Computed values

DFT-r2SCAN run on orthorhombic Ag5Au6Ga (Immm) finished: unscreened plasma energy of free electrons = 7.63 eV, least unscreened plasma energy over polarisations = 7.26 eV, plasmonic quality −ε1/ε2 at 633 nm = 3.0, sunlight absorbed by an opaque piece = 18 %, daylight through a 10 nm film = 48 %, width of hyperbolic range = 0.00 eV
DFT-r2SCAN run on tetragonal LaRh4As3 (P4/mmm) finished: unscreened plasma energy of free electrons = 3.35 eV, least unscreened plasma energy over polarisations = 3.09 eV, lowest plasmon = 10.22 eV, plasmonic quality −ε1/ε2 at 633 nm = 0.24, sunlight absorbed by an opaque piece = 43 %, daylight through a 10 nm film = 28 %
DFT-r2SCAN run on trigonal Sr2Al7 (P-3m1) finished: unscreened plasma energy of free electrons = 4.11 eV, least unscreened plasma energy over polarisations = 2.86 eV, lowest plasmon = 12.97 eV, plasmonic quality −ε1/ε2 at 633 nm = 0.33, sunlight absorbed by an opaque piece = 32 %, daylight through a 10 nm film = 15 %
DFT-r2SCAN run on trigonal CaLaPt2Si2 (P-3m1) finished: unscreened plasma energy of free electrons = 4.76 eV, least unscreened plasma energy over polarisations = 1.94 eV, lowest plasmon = 13.49 eV, plasmonic quality −ε1/ε2 at 633 nm = 0.63, sunlight absorbed by an opaque piece = 41 %
DFT-r2SCAN run on orthorhombic HfMoAl (Imma) finished: unscreened plasma energy of free electrons = 4.32 eV, least unscreened plasma energy over polarisations = 4.07 eV, lowest plasmon = 18.47 eV, plasmonic quality −ε1/ε2 at 633 nm = 0.15, sunlight absorbed by an opaque piece = 38 %, daylight through a 10 nm film = 20 %
DFT-r2SCAN run on rhombohedral Mg4Zn2Al (R-3m) finished: unscreened plasma energy of free electrons = 6.76 eV, least unscreened plasma energy over polarisations = 6.37 eV, lowest plasmon = 11.80 eV, plasmonic quality −ε1/ε2 at 633 nm = 1.2, sunlight absorbed by an opaque piece = 20 %, daylight through a 10 nm film = 16 %
DFT-r2SCAN run on tetragonal MnFePd4Ga2 (P4/mmm) finished: unscreened plasma energy of free electrons = 6.15 eV, least unscreened plasma energy over polarisations = 5.85 eV, lowest plasmon = 13.02 eV, plasmonic quality −ε1/ε2 at 633 nm = 0.34, sunlight absorbed by an opaque piece = 38 %, daylight through a 10 nm film = 39 %
DFT-r2SCAN run on V5W4Ru (P4/mmm) finished: unscreened plasma energy of free electrons = 5.98 eV, least unscreened plasma energy over polarisations = 5.15 eV, lowest plasmon = 12.10 eV, plasmonic quality −ε1/ε2 at 633 nm = 0.07, sunlight absorbed by an opaque piece = 35 %, daylight through a 10 nm film = 17 %
r2SCAN+rVV10 run on tetragonal PbY5Te4 (I4/m) finished: unscreened plasma energy of free electrons = 4.17 eV, least unscreened plasma energy over polarisations = 3.92 eV, lowest plasmon = 1.41 eV, width of clear window above plasmon = 0.00 eV, sunlight absorbed by an opaque piece = 56 %, daylight through a 10 nm film = 44 %
DFT-r2SCAN run on V3Te (Pm-3n) finished: unscreened plasma energy of free electrons = 3.78 eV, lowest plasmon = 20.97 eV, plasmonic quality −ε1/ε2 at 633 nm = 0.06, sunlight absorbed by an opaque piece = 37 %, daylight through a 10 nm film = 12 %, mean interband ε2 from 800 to 2500 nm = 37
DFT-r2SCAN run on tetragonal CeOsSi (P4/nmm) finished: unscreened plasma energy of free electrons = 2.23 eV, least unscreened plasma energy over polarisations = 1.98 eV, lowest plasmon = 16.45 eV, sunlight absorbed by an opaque piece = 50 %, daylight through a 10 nm film = 33 %, width of hyperbolic range = 0.00 eV
DFT-r2SCAN run on BiPtSe (P213) finished: unscreened plasma energy of free electrons = 3.42 eV, lowest plasmon = 18.53 eV, sunlight absorbed by an opaque piece = 48 %, daylight through a 10 nm film = 23 %, mean interband ε2 from 800 to 2500 nm = 27
DFT-r2SCAN run on rhombohedral Rh2IrPd (R-3m) finished: unscreened plasma energy of free electrons = 7.75 eV, least unscreened plasma energy over polarisations = 7.00 eV, lowest plasmon = 8.65 eV, plasmonic quality −ε1/ε2 at 633 nm = 1.0, sunlight absorbed by an opaque piece = 18 %, daylight through a 10 nm film = 12 %
DFT-r2SCAN run on tetragonal Ni6IrPt (P4/mmm) finished: unscreened plasma energy of free electrons = 6.02 eV, least unscreened plasma energy over polarisations = 5.83 eV, plasmonic quality −ε1/ε2 at 633 nm = 0.52, sunlight absorbed by an opaque piece = 27 %, daylight through a 10 nm film = 16 %, width of hyperbolic range = 0.00 eV
DFT-r2SCAN run on MgHfB4 (Immm) finished: unscreened plasma energy of free electrons = 4.65 eV, least unscreened plasma energy over polarisations = 4.38 eV, lowest plasmon = 20.94 eV, sunlight absorbed by an opaque piece = 52 %, daylight through a 10 nm film = 33 %, width of hyperbolic range = 0.00 eV
DFT-r2SCAN run on orthorhombic AgGa4 (Cmcm) finished: unscreened plasma energy of free electrons = 6.30 eV, least unscreened plasma energy over polarisations = 5.29 eV, lowest plasmon = 13.27 eV, plasmonic quality −ε1/ε2 at 633 nm = 0.36, sunlight absorbed by an opaque piece = 26 %, daylight through a 10 nm film = 10 %
DFT-r2SCAN run on monoclinic ZrTi2Pd8 (C2/m) finished: unscreened plasma energy of free electrons = 2.88 eV, least unscreened plasma energy over polarisations = 2.59 eV, lowest plasmon = 9.74 eV, sunlight absorbed by an opaque piece = 44 %, daylight through a 10 nm film = 18 %, width of hyperbolic range = 0.00 eV
DFT-r2SCAN run on tetragonal La2Pt4GeSb3 (P-4m2) finished: unscreened plasma energy of free electrons = 3.97 eV, least unscreened plasma energy over polarisations = 2.95 eV, lowest plasmon = 14.54 eV, sunlight absorbed by an opaque piece = 47 %, daylight through a 10 nm film = 26 %, width of hyperbolic range = 0.00 eV
DFT-r2SCAN run on cubic Li2CdPb (Fm-3m) finished: unscreened plasma energy of free electrons = 6.92 eV, lowest plasmon = 10.71 eV, plasmonic quality −ε1/ε2 at 633 nm = 1.0, sunlight absorbed by an opaque piece = 25 %, daylight through a 10 nm film = 16 %, mean interband ε2 from 800 to 2500 nm = 14
DFT-r2SCAN run on Nb12MoAl3 (Pmmm) finished: unscreened plasma energy of free electrons = 2.96 eV, least unscreened plasma energy over polarisations = 2.77 eV, lowest plasmon = 20.03 eV, plasmonic quality −ε1/ε2 at 633 nm = 0.26, sunlight absorbed by an opaque piece = 33 %, daylight through a 10 nm film = 16 %
DFT-r2SCAN run on orthorhombic WPd4Cu (Pmmm) finished: unscreened plasma energy of free electrons = 5.30 eV, least unscreened plasma energy over polarisations = 4.27 eV, lowest plasmon = 9.36 eV, plasmonic quality −ε1/ε2 at 633 nm = 0.14, sunlight absorbed by an opaque piece = 33 %, daylight through a 10 nm film = 14 %
DFT-r2SCAN run on YRhGe (Pnma) finished: unscreened plasma energy of free electrons = 3.02 eV, least unscreened plasma energy over polarisations = 2.54 eV, lowest plasmon = 16.02 eV, sunlight absorbed by an opaque piece = 50 %, daylight through a 10 nm film = 29 %, width of hyperbolic range = 0.00 eV
r2SCAN+rVV10 run on YScSb2 (Pmmn) finished: unscreened plasma energy of free electrons = 2.46 eV, lowest plasmon = 15.22 eV, sunlight absorbed by an opaque piece = 57 %, daylight through a 10 nm film = 32 %, width of hyperbolic range = 0.00 eV, mean interband ε2 from 800 to 2500 nm = 10
DFT-r2SCAN run on tetragonal BaNiGa3 (I4mm) finished: unscreened plasma energy of free electrons = 4.86 eV, least unscreened plasma energy over polarisations = 4.07 eV, lowest plasmon = 11.79 eV, plasmonic quality −ε1/ε2 at 633 nm = 0.47, sunlight absorbed by an opaque piece = 38 %, daylight through a 10 nm film = 32 %
DFT-r2SCAN run on cubic Y2IrCu (Fm-3m) finished: unscreened plasma energy of free electrons = 5.08 eV, lowest plasmon = 10.72 eV, plasmonic quality −ε1/ε2 at 633 nm = 0.21, sunlight absorbed by an opaque piece = 42 %, daylight through a 10 nm film = 43 %, mean interband ε2 from 800 to 2500 nm = 30
DFT-r2SCAN run on cubic NiRhCuIn (F-43m) finished: unscreened plasma energy of free electrons = 4.88 eV, lowest plasmon = 13.26 eV, plasmonic quality −ε1/ε2 at 633 nm = 0.20, sunlight absorbed by an opaque piece = 41 %, daylight through a 10 nm film = 27 %, mean interband ε2 from 800 to 2500 nm = 31
DFT-r2SCAN run on CaPdGaSn (R3m) finished: unscreened plasma energy of free electrons = 5.00 eV, least unscreened plasma energy over polarisations = 4.01 eV, lowest plasmon = 12.74 eV, plasmonic quality −ε1/ε2 at 633 nm = 0.43, sunlight absorbed by an opaque piece = 42 %, daylight through a 10 nm film = 39 %
DFT-r2SCAN run on orthorhombic Cu5AgAl2 (Pbam) finished: unscreened plasma energy of free electrons = 8.47 eV, least unscreened plasma energy over polarisations = 8.29 eV, lowest plasmon = 13.08 eV, plasmonic quality −ε1/ε2 at 633 nm = 2.6, sunlight absorbed by an opaque piece = 22 %, daylight through a 10 nm film = 46 %
DFT-r2SCAN run on SrLa4Au5 (P4/mmm) finished: unscreened plasma energy of free electrons = 4.60 eV, least unscreened plasma energy over polarisations = 3.96 eV, lowest plasmon = 10.46 eV, plasmonic quality −ε1/ε2 at 633 nm = 0.44, sunlight absorbed by an opaque piece = 37 %, daylight through a 10 nm film = 41 %
DFT-r2SCAN run on tetragonal YOs2Si2 (I4/mmm) finished: unscreened plasma energy of free electrons = 4.77 eV, least unscreened plasma energy over polarisations = 4.37 eV, lowest plasmon = 20.70 eV, sunlight absorbed by an opaque piece = 48 %, daylight through a 10 nm film = 45 %, width of hyperbolic range = 0.00 eV
DFT-r2SCAN run on cubic ordered Mo3Ga0.5Al0.5 (Pm-3) finished: unscreened plasma energy of free electrons = 4.25 eV, lowest plasmon = 21.50 eV, sunlight absorbed by an opaque piece = 38 %, daylight through a 10 nm film = 14 %, mean interband ε2 from 800 to 2500 nm = 54
DFT-r2SCAN run on tetragonal AuInSn (P4_2/mmc) finished: unscreened plasma energy of free electrons = 6.60 eV, least unscreened plasma energy over polarisations = 6.21 eV, lowest plasmon = 12.57 eV, plasmonic quality −ε1/ε2 at 633 nm = 0.74, sunlight absorbed by an opaque piece = 25 %, daylight through a 10 nm film = 17 %